Compound, Symmetry, Method, Result
V2FePd6, Fmmm, DFT-r2SCAN, maximum spin moment within an atomic sphere 3.23 Bohr magnetons
K₄Cu₃(HAsO₄)₂(AsO₄)₂, P2₁/c, r2SCAN+U, maximum spin moment within an atomic sphere 0.73 Bohr magnetons; mean spin-splitting energy over the uppermost 1 eV of the occupied bands 0.009 eV; avg. spin splitting (CBM to CBM + 1 eV) 0.003 eV; energy of the lowest competing magnetic order relative to the lowest altermagnetic order 0.0 meV per magnetic atom
SrLaCuGaO₅, Cc, r2SCAN+U, maximum spin moment within an atomic sphere 0.60 Bohr magnetons; mean spin-splitting energy over the uppermost 1 eV of the occupied bands 0.009 eV; avg. spin splitting (CBM to CBM + 1 eV) 0.001 eV; energy of the lowest competing magnetic order relative to the lowest altermagnetic order 0.1 meV per magnetic atom
Ca₂MnP₂, Ibam, DFT-r2SCAN, maximum spin moment within an atomic sphere 3.70 Bohr magnetons
CrNi₄Zn₃, P4/mmm, DFT-r2SCAN, maximum spin moment within an atomic sphere 2.68 Bohr magnetons
Lu₅Ru₂O₁₂, C2/m, DFT-r2SCAN, maximum spin moment within an atomic sphere 0.80 Bohr magnetons
GaWMoO₆, Pc, r2SCAN+U, maximum spin moment within an atomic sphere 1.11 Bohr magnetons; mean spin-splitting energy over the uppermost 1 eV of the occupied bands 0.034 eV; avg. spin splitting (CBM to CBM + 1 eV) 0.083 eV; energy of the lowest competing magnetic order relative to the lowest altermagnetic order 10 meV per magnetic atom
CsGdHgTe₃, Cmcm, r2SCAN+rVV10, maximum spin moment within an atomic sphere 7.02 Bohr magnetons; energy of the lowest competing magnetic order relative to the lowest altermagnetic order -0.9 meV per magnetic atom